Computed values

With DFT (r2SCAN), we obtain for the 121Sb Mössbauer spectrum of As2Pd7Sb2Sn (No. 139) an isomer shift against InSb (Sb) of -1.69 mm/s, a quadrupole coupling (Sb) of 3.61 mm/s, a field gradient Vzz (Sb) of -8.22 ×10²¹ V/m² and a field gradient's asymmetry (Sb) of 0.00.
With DFT (r2SCAN), we obtain for B19 IrW a wavelength (dip in reflectance) of 630 nm and a reflectance (dip in reflectance) of 47 %.
Calculations on AgV3O8 (P21/m) with r2SCAN + SOC (remark: The undoped crystal's own electrons and holes change the coefficient by 10 μV/K or more up to 10¹⁸ per cm³ at 600 K and up to 10²⁰ at 900 K, and the second set's often at heavier doping and lower temperature too. Those values, of which some even have their sign reversed, hang on the gap, and on giving electrons and holes the same relaxation time. r2SCAN usually makes a gap too narrow. HSE06 gives these bands a gap of 2.04 eV; The holes are so heavy that they may hop rather than move in bands, which the calculation assumes) yield a undoped conductivity over relaxation time (best conducting, 600 K) of 0.0057 ×10¹⁸ per Ω m s, a undoped conductivity over relaxation time (best conducting, 900 K) of 0.16 ×10¹⁸ per Ω m s, a undoped conductivity over relaxation time (second, 600 K) of 0.00091 ×10¹⁸ per Ω m s, a undoped conductivity over relaxation time (second, 900 K) of 0.018 ×10¹⁸ per Ω m s, a undoped conductivity over relaxation time (third, 600 K) of 0.00055 ×10¹⁸ per Ω m s and a undoped conductivity over relaxation time (third, 900 K) of 0.011 ×10¹⁸ per Ω m s.
Calculations on BFeNi2 (No. 62) with DFT (r2SCAN) yield a plasma frequency of 2.98 eV, a rms Fermi velocity of 2.39 ×10⁵ m/s, a resistivity times mean free path of 16.6 ×10⁻¹⁶ Ω m², a lowest plasma frequency of 2.50 eV, a highest plasma frequency of 3.29 eV and a resistivity times mean free path along best axis of 14.9 ×10⁻¹⁶ Ω m².
Calculations on Mg(AsF6)2 (P-4m2) with HSE06+D3 yield a calculated band gap of 7.8 eV.
Calculations on YAgO2 (P63/mmc) with DFT (r2SCAN) yield a Frohlich binding (electron) of 87 meV.
With r2SCAN+D3(BJ), we obtain for a neutral vacant S site (next to 2 Pt and 1 Ta) in Pt2S2Se4Ta (No. 8) (27-atom cell, from the pure elements) a defect formation energy of 2.1 eV.
With DFT (r2SCAN), we obtain for CuHg2InSe4 (No. 8) a volume of 27 Å³/atom.
With DFT (r2SCAN), we obtain for In2Al2PAs3 (P3m1) a volume of 25 Å³/atom.
Calculations on TiSe on ZnO(10-10) with r2SCAN with HSE06 band edges (remark: this method failed its lab check) yield an electron barrier of -0.29 eV and a hole barrier of 2.79 eV.
Calculations on the β-(AlxIn1−x)2O3 (x = 0.75)/β-AlxIn1−xGaO3 (x = 0.5) heterojunction, pseudomorphic on β-Ga2O3(001) with a dielectric-dependent hybrid + SOC yield an electron barrier from the first layer into the second of -0.821 eV, a calculated first layer's gap of 6.11 eV and a calculated second layer's gap of 4.81 eV.
Calculations on Ni2O6Sr (No. 162) with rSCAN yield a largest spin moment on one atom of 0.235 μB.
With PET-MAD-S 1.6 (machine-learned potential), we obtain for AlInTe3 (No. 9) (remark: without LO-TO splitting) a top optical phonon of 346 cm-1.
Calculations on IrO4Sn (No. 13) with r2SCAN+rVV10 yield an energy of formation of -1.3 eV/atom.
Calculations on TlLa5S8 (I-4) with DFT (r2SCAN) yield a hole mass (in the ab plane) of 0.75 m_e and a hole mass (along c) of 2.1 m_e.
With DFT-PBEsol, we obtain for a neutral C interstitial in C4FeK2O4 (No. 70) (44-atom cell, from the pure elements) a defect formation energy of 2.5 eV.